First-principles data

MgTiZn2 (P4/mmm) by r²SCAN → interband ε_2 at 3 eV 22, interband ε_2 at 5 eV 5.3
Ge2 Ir1 Ru1 Yb1 (I-4m2) by r²SCAN → Yb 5d orbital occupancy per atom 1.8, centre of gravity of the occupied Yb 5d states with respect to the Fermi energy -4.12 eV, Yb 4f orbital occupancy per atom 13.6, centre of gravity of the occupied Yb 4f states with respect to the Fermi energy -0.53 eV, Ru 4d orbital occupancy per atom 7.5, centre of gravity of the occupied Ru 4d states with respect to the Fermi energy -2.30 eV